DFT results

We ran PET-OMat-S (machine-learned potential) on IrNi3 in Pm-3m and found that its volume of the unit cell (Z = 1) is 47.19 Å³.
When LiMgAlF6 in P321 is calculated with r²SCAN+rVV10, the unit-cell volume is 265.4 Å³ and the number of formula units Z is 3.
We ran DFT-r2SCAN on LaHgSi in I41md and found that its cell volume is 298.4 Å³, its number of atoms in the cell is 12 and its volume per atom is 24.87 Å³.
When LiAuB2Si2 in P-3m1 is calculated with DFT-PBEsol, the unit cell volume is 77.92 Å³ and the number of atoms in the cell is 6.